KMnP (P4/nmm, no. 129) was studied in DFT (r2SCAN), where its volume of the conventional unit cell equals 136.7 Å³, its number of atoms in the cell equals 6 and its volume per atom equals 22.78 Å³.

Ti2CuH2 (I4/mmm, no. 139) was studied in rev-vdW-DF2, where its volume of the conventional unit cell equals 100.0 Å³, its number of formula units Z equals 2 and its volume per atom equals 10.00 Å³.

Within N12, Ni2CuIn (I4/mmm, no. 139) is found to have a volume of the conventional unit cell (Z = 2) of 103.1 Å³ and a volume per atom of 12.88 Å³.

Within DFT (PBEsol), Ti3NbPd2 (P4/mmm, no. 123) is found to have a volume of the conventional unit cell (Z = 1) of 94.38 Å³.

SiGe2N4 (P21/m) was studied in MACE-MPA-0 (machine-learned potential), where its volume of the conventional unit cell equals 167.0 Å³, its number of formula units Z equals 2 and its volume per atom equals 11.93 Å³.

Within DFT (PBEsol), ScGaN2 (P1, no. 1) is found to have a volume of the conventional unit cell of 153.2 Å³, a number of atoms in the cell of 12 and a volume per atom of 12.76 Å³.

Within MS2, SeCl4 (C2/c, no. 15) is found to have a volume of the conventional unit cell (Z = 16) of 2457 Å³ and a volume per atom of 30.71 Å³.

Within DFT (PBEsol), AuGe2 (Fm-3m) is found to have a volume of the conventional unit cell of 239.3 Å³ and a number of atoms in the cell of 12.

IrIn5 (I4/mcm, no. 140) was studied in DFT (PBEsol), where its volume of the conventional unit cell equals 530.2 Å³ and its number of formula units Z equals 4.

Within hybrid DFT (HSE06), Lu2O3 (Pnma) is found to have a volume of the conventional unit cell (20 atoms) of 265.0 Å³ and a volume per atom of 13.25 Å³.

Within r²SCAN+rVV10, K2AgCuO4 (Cmmm, no. 65) is found to have a volume of the conventional unit cell of 231.4 Å³, a number of atoms in the cell of 16 and a volume per atom of 14.46 Å³.

ZrSnS4 (P-3m1) was studied in r²SCAN+D3(BJ), where its volume of the conventional unit cell equals 137.0 Å³ and its number of atoms in the cell equals 6.

Within DFT (r2SCAN), Gd12Al16Hf3O48 (R-3, no. 148) is found to have a volume of the conventional unit cell (hexagonal axes) of 2799 Å³ and a number of atoms in the cell of 237.

B1 InAs was studied in SevenNet-0 (machine-learned potential), where its volume of the conventional unit cell (Z = 4) equals 190.5 Å³.

AgCuSn (I4/mmm, no. 139) was studied in MACE-MPA-0 (machine-learned potential), where its volume of the conventional unit cell (Z = 4) equals 226.7 Å³ and its volume per atom equals 18.89 Å³.

CaTi2O5 (Pmmn, no. 59) was studied in DFT (r2SCAN), where its volume of the conventional unit cell equals 205.1 Å³ and its number of formula units Z equals 2.